DFT results

r2SCAN meta-GGA predicts that Rb₂Li₂SrF₇ (C2/m) has a me* (19° from [001]) of 32 m0.
r2SCAN+SOC predicts that LiTlMnI₄ (I4̄) has a Mn orbital moment for magnetization along the c axis of 0.030 Bohr magnetons.
SevenNet-0 (machine-learned potential) gives BaCaCO₃F₂ (P6₃/mmc) (remark: without LO-TO splitting) an ω_max(Γ) of 1401 1/cm.
r2SCAN meta-GGA predicts that a (201̄)-oriented BiCrO₄F surface (C2/m) (O termination above Bi, from the bulk band edges) has a surface electron affinity (EA) of 4.72 eV.
r2SCAN meta-GGA gives CaIn₂As (P4/mmm) a bulk elastic modulus of 44 GPa.
r2SCAN meta-GGA predicts that HfGaAl (Imma) has a bulk resistivity times mean free path along the axis where the product is largest of 45.2 ×10⁻¹⁶ Ω m².
r2SCAN+rVV10 predicts that amorphous Ta₀.₆₈Hf₀.₁₈Y₀.₁₄O₂.₂₇ (remark: a learned potential made the glass; this method failed its lab check; its conductivities tend to be low) has a κAF at 300 K of 0.714 W m-1 K-1 and a Dth at 300 K of 0.312 mm²/s.
r2SCAN+rVV10 predicts that P-3m1 Ta2C(0001) on Fm-3m YSe(100) has a W_sep of 2.22 J/m^2, a minimum atom–atom distance between film and substrate of 2.77 Å and an interfacial contact potential of 2.30 eV.